Li₃MnO₄ (Pmn2₁); r2SCAN+U; E_hull 60 meV atom⁻¹; D_calc 2.81 g/cc
(NH4)4P2O7 (C2/c); r2SCAN+rVV10; E_hull 0.0 meV atom⁻¹; atomization energy per atom 3.97 eV/atom; D_calc 1.65 g/cc; vs experiment: density = 1.61 g/cm³
Ba3CdRe2O9 (P-3m1); DFT-r2SCAN; E_hull 13 meV atom⁻¹; atomization energy per atom 5.52 eV/atom; D_calc 8.24 g/cc; spin-orbit-corrected formation energy per atom -2.324 eV/atom
Tl₂TiI₂Cl₄ (I4/mmm); r2SCAN+rVV10; E_hull 15 meV atom⁻¹; atomization energy per atom 3.35 eV/atom; D_calc 5.28 g/cc; spin-orbit-corrected formation energy per atom -1.328 eV/atom
Ba₃Sc₂AmO₉ (P3̄m1); DFT-r2SCAN; E_hull 0.0 meV atom⁻¹; atomization energy per atom 6.00 eV/atom; D_calc 6.67 g/cc; spin-orbit-corrected formation energy per atom -3.252 eV/atom
Na₅SrTaP₄ (Cc); DFT-r2SCAN; E_hull 0.0 meV atom⁻¹; atomization energy per atom 3.39 eV/atom; D_calc 3.06 g/cc; spin-orbit-corrected formation energy per atom -0.779 eV/atom
FeReBr₇ (Pc); r2SCAN+U+rVV10; E_hull 58 meV atom⁻¹; D_calc 4.95 g/cc; spin-orbit-corrected formation energy per atom -0.450 eV/atom
YCrO₄ (I4₁22); r2SCAN+U; E_hull 0.0 meV atom⁻¹; D_calc 4.31 g/cc